Calculated properties

Compound	Space group	Case	Functional	Result	experimental value
CaCo₃(P₂O₇)₂	P2₁/c	-	r²SCAN+U	largest spin moment within a sphere 2.64 μB; mean spin splitting in the top 1 eV of filled states 0.014 eV; mean spin splitting in the bottom 1 eV of empty states 0.002 eV; best other order less best altermagnet 1.1 meV per magnetic atom	-
Ba3AlBi3	Cmce	-	r²SCAN+rVV10	field gradient Vzz (Al) -0.58 ×10²¹ V/m²; field gradient's asymmetry (Al) 0.47; quadrupole coupling size (Al) 2.06 MHz; highest NQR line (Al) 0.593 MHz	-
NbReSe₄	Pm	-	r²SCAN+D3(BJ)	mean electron effective mass 0.70 electron masses	-
Cu₆BiO₈	Fm3̄m	neutral carbon interstitial (Cᵢ), 30-atom cell, from the pure elements	SevenNet-0 (machine-learned potential)	formation energy 0.97 eV	-
wollastonite (CaSiO3)	P-1	-	r2SCAN	distance to the next valence band 0.06 eV	-
CsNpVCl6	P312	-	r²SCAN+U+rVV10	formation energy -2.09 eV per atom	-
Hf₃NiAl₂N	Fd3̄m	-	r2SCAN	unscreened plasma energy of free electrons 1.61 eV; lowest plasmon 17.35 eV; sunlight absorbed by an opaque piece 46 %; daylight through a 10 nm film 28 %; mean interband ε2 from 800 to 2500 nm 40	-
SrCuSn2	Cmcm	-	r2SCAN	superconducting gap 0.061 meV; London penetration depth 51 nm; coherence length 1900 nm; Sommerfeld coefficient with phonon enhancement 4.6 mJ/(K² mol of formula units); states of both spins at Fermi level 0.34 per eV per atom; plasma energy 4.7 eV	-
YSc2Pd3	P4/mmm	at 5 GPa	PET-OMat-S (machine-learned potential)	volume 18.5 Å³ per atom	-
Ca₂Pd₂Ag	Immm	-	r2SCAN	highest phonon energy 28 meV	-
low quartz (silicon dioxide)	-	substitutional aluminum impurity at the silicon site next to the lithium interstitial (Al_Si–Liᵢ)	r2SCAN	transition level above valence band (+1/0) -0.12 eV	-
Mg₁₉Zn₈N₁₈	R3m	-	Meep, on r²SCAN with the gap of HSE06	wire-grid extinction ratio at 193 nm 35.4 dB; wire-grid transmittance at 193 nm 27 %	-
β-molybdenum digermanide	I4/mmm	conduction-band electrons	HSE06 with spin–orbit coupling	Seebeck coefficient at 900 K (doping 1e+18 per cm³) -15 μV/K; Seebeck coefficient at 900 K (doping 1e+19 per cm³) -16 μV/K; Seebeck coefficient at 900 K (doping 1e+20 per cm³) -21 μV/K; Seebeck coefficient at 900 K (doping 1e+21 per cm³) -65 μV/K	-
hexagonal close-packed thallium metal	-	(101̄0) slab, Tl termination above Tl	r2SCAN	surface energy 0.43 J/m²	Tl (phase not stated): mean surface energy 0.562 J/m² (525 to 559 K)
HfZr₂NiRu₂Al₃	Amm2	-	r2SCAN	resistivity times mean free path along worst axis 36.1 ×10⁻¹⁶ Ω m²	-
La₂RhGa₁₂	P4/nbm	-	r2SCAN	formation energy -0.53 eV per atom	-